First-principles data

The 151Eu Mössbauer spectrum of EuGa (C2/m) was studied in DFT (r2SCAN), where its mean isomer shift against EuF3 equals -7.3 mm/s.